First-principles data

crystal  space group  theory  result
GaNH2  P3m1  r2SCAN+rVV10  EFG tensor eigenvalue V_zz for Ga -5.92 ×10²¹ V/m²; asymmetry parameter η of the Ga EFG tensor 0.00; magnitude of C_Q(Ga) 24.5 MHz; highest-frequency Ga NQR line 12.2 MHz; EFG tensor eigenvalue V_zz for N 2.66 ×10²¹ V/m²; asymmetry parameter η of the N EFG tensor 0.00
Sr2Ni4Sn3Ge  P-4m2  r2SCAN meta-GGA  EFG tensor eigenvalue V_zz for Sr 0.87 ×10²¹ V/m²; asymmetry parameter η of the Sr EFG tensor 0.48; magnitude of C_Q(Sr) 6.42 MHz; highest-frequency Sr NQR line 1.05 MHz; EFG tensor eigenvalue V_zz for Ge -8.23 ×10²¹ V/m²; asymmetry parameter η of the Ge EFG tensor 0.00
Sc3BO6  Cmc21  r2SCAN meta-GGA  EFG tensor eigenvalue V_zz for B -0.16 ×10²¹ V/m²; asymmetry parameter η of the B EFG tensor 0.81; magnitude of C_Q(B) 0.157 MHz; highest-frequency B NQR line 0.087 MHz
CdAsBr  P21/m  r2SCAN+rVV10  EFG tensor eigenvalue V_zz for Cd -12.7 ×10²¹ V/m²; asymmetry parameter η of the Cd EFG tensor 0.02; EFG tensor eigenvalue V_zz for As -22.4 ×10²¹ V/m²; asymmetry parameter η of the As EFG tensor 0.56; magnitude of C_Q(As) 169 MHz; highest-frequency As NQR line 88.6 MHz
Ba2Ag4SbAs3  P-4m2  r2SCAN meta-GGA  EFG tensor eigenvalue V_zz for Ba 2.75 ×10²¹ V/m²; asymmetry parameter η of the Ba EFG tensor 0.21; magnitude of C_Q(Ba) 15.7 MHz; highest-frequency Ba NQR line 7.91 MHz; EFG tensor eigenvalue V_zz for Sb -31.7 ×10²¹ V/m²; asymmetry parameter η of the Sb EFG tensor 0.00
Na3Ca2TaSe6  C2/m  r2SCAN+rVV10  EFG tensor eigenvalue V_zz for Ca 0.28 ×10²¹ V/m²; asymmetry parameter η of the Ca EFG tensor 0.15; magnitude of C_Q(Ca) 0.277 MHz; highest-frequency Ca NQR line 0.059 MHz; EFG tensor eigenvalue V_zz for Ta -5.11 ×10²¹ V/m²; asymmetry parameter η of the Ta EFG tensor 0.43
Y3Mg3PtAu2  P-62m  r2SCAN meta-GGA  EFG tensor eigenvalue V_zz for Y -1.86 ×10²¹ V/m²; EFG tensor eigenvalue V_zz for Mg 0.83 ×10²¹ V/m²; asymmetry parameter η of the Mg EFG tensor 0.15; magnitude of C_Q(Mg) 4.00 MHz; highest-frequency Mg NQR line 1.19 MHz
Cr3Ti(PO4)6  P1  r2SCAN+U  EFG tensor eigenvalue V_zz for Ti 1.00 ×10²¹ V/m²; asymmetry parameter η of the Ti EFG tensor 0.37; magnitude of C_Q(Ti) 5.94 MHz; highest-frequency Ti NQR line 1.26 MHz
christelite (Cu2Zn3(SO4)2(OH)6·4H2O)  -  r2SCAN+U  EFG tensor eigenvalue V_zz for S 0.70 ×10²¹ V/m²; asymmetry parameter η of the S EFG tensor 0.84; magnitude of C_Q(S) 1.17 MHz; highest-frequency S NQR line 0.648 MHz
Cs2Rb3NaCl6  C2/m  r2SCAN+rVV10  EFG tensor eigenvalue V_zz for Cs 3.81 ×10²¹ V/m²; asymmetry parameter η of the Cs EFG tensor 0.22; magnitude of C_Q(Cs) 0.316 MHz; highest-frequency Cs NQR line 0.067 MHz; EFG tensor eigenvalue V_zz for Na -0.28 ×10²¹ V/m²; asymmetry parameter η of the Na EFG tensor 0.39
NbPd4Cu  C2/m  r2SCAN meta-GGA  EFG tensor eigenvalue V_zz for Nb 3.83 ×10²¹ V/m²; asymmetry parameter η of the Nb EFG tensor 0.37; magnitude of C_Q(Nb) 29.7 MHz; highest-frequency Nb NQR line 4.89 MHz; EFG tensor eigenvalue V_zz for Cu 4.42 ×10²¹ V/m²; asymmetry parameter η of the Cu EFG tensor 0.15
CrF3·9H2O  R3  r2SCAN+U+rVV10  EFG tensor eigenvalue V_zz for Cr 0.39 ×10²¹ V/m²; asymmetry parameter η of the Cr EFG tensor 0.00; magnitude of C_Q(Cr) 1.41 MHz; highest-frequency Cr NQR line 0.703 MHz; EFG tensor eigenvalue V_zz for F -1.35 ×10²¹ V/m²; asymmetry parameter η of the F EFG tensor 0.79
Rb6MoP4  P63mc  r2SCAN+rVV10  EFG tensor eigenvalue V_zz for Mo 0.80 ×10²¹ V/m²; asymmetry parameter η of the Mo EFG tensor 0.00; magnitude of C_Q(Mo) 0.426 MHz; highest-frequency Mo NQR line 0.128 MHz
YCu2Sn2  C2/m  r2SCAN meta-GGA  EFG tensor eigenvalue V_zz for Sn 15.3 ×10²¹ V/m²; asymmetry parameter η of the Sn EFG tensor 0.84
Y3Co2Ge4  C2/m  r2SCAN meta-GGA  EFG tensor eigenvalue V_zz for Co 3.94 ×10²¹ V/m²; asymmetry parameter η of the Co EFG tensor 0.88; magnitude of C_Q(Co) 40.0 MHz; highest-frequency Co NQR line 7.86 MHz
C7H10I2N2OSe  P-1  r2SCAN+rVV10  EFG tensor eigenvalue V_zz for O -14.5 ×10²¹ V/m²; asymmetry parameter η of the O EFG tensor 0.41; magnitude of C_Q(O) 8.99 MHz; highest-frequency O NQR line 2.62 MHz; EFG tensor eigenvalue V_zz for Se 44.7 ×10²¹ V/m²; asymmetry parameter η of the Se EFG tensor 0.85
FeAmI6  C2/m  r2SCAN+U+rVV10  EFG tensor eigenvalue V_zz for Fe -15.9 ×10²¹ V/m²; asymmetry parameter η of the Fe EFG tensor 0.12
La6Mg23P  Fm-3m  r2SCAN meta-GGA  EFG tensor eigenvalue V_zz for La -0.18 ×10²¹ V/m²; asymmetry parameter η of the La EFG tensor 0.00; magnitude of C_Q(La) 0.884 MHz; highest-frequency La NQR line 0.189 MHz; EFG tensor eigenvalue V_zz for P 0.00 ×10²¹ V/m²
Na2TiV2O6  C2/m  r2SCAN+U  EFG tensor eigenvalue V_zz for Na -1.10 ×10²¹ V/m²; asymmetry parameter η of the Na EFG tensor 0.04; magnitude of C_Q(Na) 2.76 MHz; highest-frequency Na NQR line 1.38 MHz; EFG tensor eigenvalue V_zz for Ti 2.16 ×10²¹ V/m²; asymmetry parameter η of the Ti EFG tensor 0.41
Ba5Re3O15(NO3)  P63cm  r2SCAN meta-GGA  EFG tensor eigenvalue V_zz for Re 42.4 ×10²¹ V/m²; asymmetry parameter η of the Re EFG tensor 0.09; magnitude of C_Q(Re) 1987 MHz; highest-frequency Re NQR line 595 MHz; EFG tensor eigenvalue V_zz for N 0.53 ×10²¹ V/m²; asymmetry parameter η of the N EFG tensor 0.00
CuFeV2O7  C2  r2SCAN+U  EFG tensor eigenvalue V_zz for V 4.91 ×10²¹ V/m²; asymmetry parameter η of the V EFG tensor 0.86; magnitude of C_Q(V) 6.18 MHz; highest-frequency V NQR line 1.22 MHz
LaIr4B4  P42/n  r2SCAN meta-GGA  EFG tensor eigenvalue V_zz for La 13.1 ×10²¹ V/m²; asymmetry parameter η of the La EFG tensor 0.00; magnitude of C_Q(La) 65.5 MHz; highest-frequency La NQR line 14.0 MHz; EFG tensor eigenvalue V_zz for B 1.28 ×10²¹ V/m²; asymmetry parameter η of the B EFG tensor 0.74
La2PtCu4Ga3  P-4m2  r2SCAN meta-GGA  EFG tensor eigenvalue V_zz for La -2.83 ×10²¹ V/m²; magnitude of C_Q(La) 14.1 MHz; highest-frequency La NQR line 3.02 MHz
BiSc3N2  P63/mmc  r2SCAN meta-GGA  EFG tensor eigenvalue V_zz for Bi -62.5 ×10²¹ V/m²; asymmetry parameter η of the Bi EFG tensor 0.00; magnitude of C_Q(Bi) 638 MHz; highest-frequency Bi NQR line 106 MHz; EFG tensor eigenvalue V_zz for N 0.29 ×10²¹ V/m²; asymmetry parameter η of the N EFG tensor 0.00